DFT results

* ThCo2P2 (P4/nmm), (100) surface, 4.0 Å film: r²SCAN (remark: doubtful: it includes the strain energy of another functional's geometry) E$_{surf}$ 1.51 J/m^2
* (1 0 1)-oriented tetragonal FeSi$_{2}$ surface: r²SCAN E$_{surf}$ 1.67 J/m^2
* (01-15)-oriented Li$_{3}$Au$_{2}$In$_{3}$ surface (R3m): r2SCAN+rVV10 E$_{surf}$ 0.79 J/m^2
* (3 2 0)-oriented Ga$_{2}$SiSe surface (Pna2$_{1}$): r²SCAN (remark: may be polar) E$_{surf}$ 0.67 J/m^2
* (0001)-oriented Na$_{2}$Hf$_{3}$N$_{4}$ surface (R-3m): r²SCAN E$_{surf}$ 0.46 J/m^2
* (3 0 1)-oriented CuSbTe surface (Pnma): r²SCAN E$_{surf}$ 0.34 J/m^2
* Cu2NiAsS4 (I-42m), (100) surface, 13.0 Å film: vdW-DF-C09 (remark: doubtful: it includes the strain energy of another functional's geometry) E$_{surf}$ 0.80 J/m^2
* Cu2HgGeTe3S (Cm), (001) surface: r2SCAN+rVV10 E$_{surf}$ 0.46 J/m^2